Simulation summary

When electrons in HgMoO4 (space group C2/c) is calculated with r²SCAN + spin-orbit coupling, the (S²σ/τ)_max at room temperature is 27 ×10¹⁰ W/(m K² s), the (S²σ/τ)_max at T = 600 K is 60 ×10¹⁰ W/(m K² s) and the (S²σ/τ)_max at T = 900 K is 80 ×10¹⁰ W/(m K² s).
When β-Ta (space group P-421m) (at a temperature of 300 K) is calculated with r²SCAN, the frequency ω at which the normalized cumulative κL reaches 50% is 56 1/cm and the frequency ω at which the normalized cumulative κL reaches 90% is 133 1/cm.
We ran r²SCAN on kesterite Cu2ZnGeS4 (space group I-4) and found that its ΔHf is -0.57 eV per atom.
When a fluorine dopant on an oxygen site (F_O) in Ag2 Al1 In1 O4 (space group P-3m1) (2d site at (1/3, 2/3, 0.09)) is calculated with r²SCAN with HSE06 band edges, the (+/0) CTL above the VBM is 1.99 eV and the donor ionization energy (+/0) is 0.06 eV.
When the tetragonal MgSiAs2 (110)/tetragonal ZnGeAs2 (110) interface is calculated with r²SCAN+rVV10 with dielectric-dependent hybrid r²SCAN band edges (remark: not checked against measurements), the VBO (MgSiAs2 − ZnGeAs2) is -0.69 eV and the CBO (MgSiAs2 − ZnGeAs2) is 0.31 eV.
When Ag6 In1 Mg1 (space group Amm2) is calculated with r²SCAN, the real part ε1 of the complex permittivity for 633 nm light is -18 and the imaginary dielectric function ε2(633 nm) is 6.5.
When the (001) facet of wollastonite (CaSiO3) (space group P-1) (outermost layer O, subsurface Ca and SiO) is calculated with r²SCAN, the theoretical forbidden gap width at the crystal surface is 4.88 eV.
Measurements on Cd1 Te1 (zincblende, F-43m) find an electron mass of 0.1 m_e. We ran r²SCAN+rVV10 on Cd1 Te1 (space group I4/m) and found that its CBM effective mass is 0.16 m_e.
When a missing selenium atom (V_Se) in La2 O4 Se1 Si1 (space group Pbcm) is calculated with r²SCAN with HSE06 band edges (remark: further charges may be stable), the E_ZPL (hole capture, initial charge +1) is 1.88 eV, the reorganisation energy λ for hole capture by a centre of charge +1 is 0.64 eV, the avg. phonon energy (h⁺ capture at q = +1) is 38 meV, the HR factor S, lower limit (h⁺ capture, charge state +1) is 16.8, the classical hole capture barrier from the configuration coordinate diagram (initial charge +1) is 0.60 eV and the vertical emission energy for radiative hole capture by the +1 state is 1.24 eV.
When Ge2 Hf1 Ni9 (space group P4/mmm) is calculated with r²SCAN (remark: metallic, and in good metals electrons carry most of the heat), the Pugh's ductility index (B/G) is 2.28, the longitudinal sound velocity is 5.69 km/s, the sound velocity vT (shear mode) is 2.99 km/s, the Debye sound velocity vD is 3.35 km/s, the Debye temperature (ΘD) is 441 K and the amorphous limit of the lattice thermal conductivity is 1.3 W/(m·K).
When Ir1 Ni2 Pt1 Rh4 (space group P4/mmm) is calculated with r²SCAN, the real part ε1 of the complex permittivity for 633 nm light is -28 and the imaginary dielectric function ε2(633 nm) is 37.
When Ce1 K1 Se4 Si1 (space group P21) is calculated with r²SCAN+rVV10, the m*h,b is 24 m_e.